According to r2SCAN+rVV10 shifted to the HSE06 gap, KPaSe2S [P4/mmm] has a refractive index at 589 nm (across c) of 2.91 and a refractive index at 589 nm (along c) of 2.94.

At the r2SCAN level, Pa₂S₅ [C2/c] shows an energy above hull of 0.0 meV/atom, a cohesive energy of 5.70 eV/atom, a density of 6.70 g/cm³ and a formation energy with spin-orbit coupling of -1.781 eV/atom.

According to r2SCAN+U, MgFe2O4 [Fd-3m] (at 600 K) has a frequency below which heat is carried in 100 nm grains (50%) of 97 cm-1 and a frequency below which heat is carried in 100 nm grains (90%) of 276 cm-1.

At the r2SCAN+rVV10 level, the Mg₂CdSe₃(010) surface [Cc] (atoms: as cut, against: GaAs) shows a surface semilocal ionisation energy of 5.51 eV and a surface semilocal electron affinity of 3.05 eV.

At the AM05 level, TaMn₄Al₃ [P4/mmm] (remark: doubtful: it includes the strain energy of another functional's geometry) shows an energy of formation of -0.19 eV per atom.

At the r2SCAN level, BaZnGa [C2/m] (remark: metallic, and in good metals electrons carry most of the heat) shows an electronic thermal conductivity by Wiedemann Franz at 300 K (PBEsol) of 8.3 W/(m K), a bulk over shear modulus of 2.02, a longitudinal sound speed of 3.10 km/s, a transverse sound speed of 1.69 km/s, a mean sound speed of 1.89 km/s, a Debye temperature of 187 K and a minimum lattice thermal conductivity of 0.40 W/(m K).

According to r2SCAN+rVV10, Rb₂LiAmBr₆ [Fm3̄m] has an electron density of states mass of 2.6 m_e, an effective density of conduction states at 300 K of 1.1e+20 per cm³, a distance to the next conduction band of its spin of 3.47 eV, a distance to the conduction bottom of the other spin of 2.66 eV, a hole mass of 3.2 m_e and a hole density of states mass of 5.3 m_e.

According to optB88-vdW, MgCu2-type LaCo₂ has a net moment of 0.06 μB per atom.

At the r2SCAN level, Zr₂TiNb [Fm3̄m] shows a unscreened plasma energy of free electrons of 5.10 eV, a lowest plasmon of 9.80 eV, a plasmonic quality −ε1/ε2 at 633 nm of 0.16, a sunlight absorbed by an opaque piece of 41 %, a daylight through a 10 nm film of 34 % and a mean interband ε2 from 800 to 2500 nm of 37.

According to r2SCAN, YZrAu₄ [P4/mmm] has a states at the Fermi level per eV per atom of its element (Y 4d) of 0.30, a states at the Fermi level per eV per atom of its element (Zr 4d) of 0.89 and a states at the Fermi level per eV per atom of its element (Au 5d) of 0.042.

At the r2SCAN level, ZnIn₂Ga [R3m] shows an energy of formation of 0.07 eV per atom.

At the r2SCAN+rVV10 level, MnCr₂O₈ [P3̄] shows an exfoliation energy of 18.6 meV/Å².

According to r2SCAN+rVV10, RbBiHg₂Br₈ [P1̄] has a quadrupole coupling size (Bi) of 145 MHz and a highest NQR line (Bi) of 23.7 MHz.

According to r2SCAN+U+rVV10, RbSrCrCl₆ [P3̄1c] has an electrons per atom (filled shells, Rb 4p) of 6.0, a band centre from the valence band top (filled shells, Rb 4p) of -8.40 eV, an electrons per atom (filled shells, Cr 3d) of 4.4, a band centre from the valence band top (filled shells, Cr 3d) of -1.75 eV, an electrons per atom (filled shells, Cl 3p) of 5.6 and a band centre from the valence band top (filled shells, Cl 3p) of -1.34 eV.

According to r2SCAN, NiPd₃O₈ [P4₃32] (temperature: 300) has a lattice thermal conductivity along c at 300 K by the Boltzmann equation in r2SCAN of 54.43 W/(m K) and a rise in the lattice thermal conductivity in r2SCAN at 300 K with one isotope of each element of 10.1 %.

At the CAM-B3LYP level, CdAuF₅ [P1̄] shows a computed smallest direct gap of 7.864 eV.

According to r2SCAN+rVV10, CoAl (110) in contact with LiF (110) (remark: this method failed a lab check: a work of adhesion's change between two substrates) has a work of separation of 0.60 J/m², a work of adhesion (at most twice the metal's surface energy) of 0.60 J/m² and a contact angle of 141 degrees.

According to r2SCAN, SmAsSe [P4/nmm] has a mean Bader basin volume (Sm) of 17.6 Å³, a mean Bader basin volume (As) of 23.9 Å³ and a mean Bader basin volume (Se) of 28.4 Å³.

According to r2SCAN, Y₄AuZn₂Al [R3̄m] has a unscreened plasma energy of free electrons of 3.67 eV, a least unscreened plasma energy over polarisations of 3.40 eV, a lowest plasmon of 12.59 eV, a sunlight absorbed by an opaque piece of 46 %, a daylight through a 10 nm film of 26 % and a width of hyperbolic range of 0.00 eV.

According to r2SCAN, lead monoxide [Pmn2₁] has a refractive indices for light polarised (along a) of 2.674, a refractive indices for light polarised (along b) of 2.437 and a refractive indices for light polarised (along c) of 2.607. In the lab, PbO (litharge, P4/nmm) shows a refractive index of 2.535 (at 671 nm, along c, lithium line). In the lab, PbO (tetragonal (litharge)) shows a refractive index of 2.665 (single crystal, at 670.8 nm, in the basal plane, 298 K).

According to r2SCAN with HSE06 band edges, Mg on Cu's site in SrCuScSe2S [Cmcm] (remark: further charges may be stable) has a transition level above valence band (+1/0) of 1.59 eV and a transition level below conduction band (+1/0) of 0.03 eV.

At the r2SCAN level, MnN [P63/mmc] shows a mean Bader basin volume (Mn) of 7.8 Å³ and a mean Bader basin volume (N) of 10.6 Å³.

At the r2SCAN+rVV10 shifted to the HSE06 gap level, C₁₁H₁₄CuN₄O₇ [P1̄] shows a refractive index at long wavelengths of 1.73, an electronic permittivity of 3.00, a refractive index at 589 nm of 1.77, a birefringence at long wavelengths of 0.373, a birefringence at 589 nm of 0.406 and a Abbe number of 29.

According to r2SCAN+rVV10, Ba₂SrGeO [P4/mmm] has a reflectance (450 nm) of 37 %, a reflectance (550 nm) of 37 %, a reflectance (633 nm) of 37 % and a reflectance (650 nm) of 38 %.